Computed values

With r2SCAN with HSE06 band edges, we obtain for copper on the lanthanum site in CuLa$_{3}$O$_{2}$S$_{3}$ [#62] (4c position, (x, y, z) = (0.37, 0.25, 0.1), growth chemical potentials minimizing the defect's E$_{form}$) (remark: further charges may be stable) a formation energy at the VBM for charge state -1 of 2.23 eV and a formation energy at the VBM for charge state -2 of 2.46 eV. With r2SCAN with HSE06 band edges, we obtain for substitutional lithium on the strontium site in Bi$_{2}$O$_{2}$S$_{3}$Sr$_{2}$ [#12] (growth conditions giving the lowest defect formation energy) a formation energy at the VBM for charge state 0 of 1.42 eV and a formation energy at the VBM for charge state -1 of 1.43 eV.